DFT results

| compound | space group | method | remark | top optical phonon [cm-1] |
|---|---|---|---|---|
| Te4W3 | #176 | HSE06 | without LO-TO splitting | 211 |